DFT results

* hexagonal Ge2Sb2Te5 (space group P-3m1, no. 164): vdW-DF3-opt2 density 6.31 g/cm³, energy relative to competing phases 5 meV per atom [measured: density = 6.441 g/cm³ (trigonal, X-ray density)]
* wurtzite ZnSe (space group P63mc, no. 186): DFT (PBEsol) density 5.345 g/cm³, mean nearest-neighbour distance 2.441 angstrom, lattice constant a 3.980 angstrom, lattice constant c 6.539 angstrom, mean distance d_avg of the 4 nearest atoms from the Se site 2.442 angstrom [measured: density = 5.266 g/cm³ (wurtzite), a = 3.996 Å (wurtzite, 298 K, metastable phase)]
* NiCsO2 (space group I-42d, no. 122): r2SCAN+U density 5.27 g/cm³, energy relative to competing phases 75 meV per atom
* A15 W3Si: DFT (PBE) density 15.93 g/cm³, energy relative to competing phases 75 meV per atom, cohesive energy per atom 7.49 eV/atom, total DOS at the Fermi energy 0.41 per eV per atom [measured: density = 16.2 g/cm³ (X-ray)]
* MnBaS3 (space group P63/mmc, no. 194): DFT (PBE) density 4.31 g/cm³, energy relative to competing phases -23 meV per atom, cohesive energy per atom 4.21 eV/atom
* Mn4YLa (space group F-43m, no. 216): r2SCAN meta-GGA density 5.78 g/cm³, cohesive energy per atom 3.51 eV/atom, total DOS at the Fermi energy 0.764 per eV per atom
* Ti3Sb (space group P63/mmc, no. 194): DFT (PBE) density 6.19 g/cm³, energy relative to competing phases 33 meV per atom, cohesive energy per atom 4.98 eV/atom, total DOS at the Fermi energy 1.54 per eV per atom
* PtPdSeBr2 (space group Imm2, no. 44): r2SCAN+rVV10 density 7.38 g/cm³, energy relative to competing phases 34 meV per atom, cohesive energy per atom 3.61 eV/atom
* PrInN2 (space group Pna21): r2SCAN meta-GGA density 6.48 g/cm³
* TiNbC2 (space group R-3m): r2SCAN meta-GGA density 6.39 g/cm³, cohesive energy per atom 7.43 eV/atom, total DOS at the Fermi energy 0.30 per eV per atom
* AlHoLaLi (space group F-43m, no. 216): r2SCAN meta-GGA density 5.36 g/cm³, energy relative to competing phases 31 meV per atom, total DOS at the Fermi energy 0.77 per eV per atom
* Tl3SeI (space group R-3, no. 148): r2SCAN+rVV10 density 7.74 g/cm³, energy relative to competing phases 52 meV per atom, cohesive energy per atom 2.75 eV/atom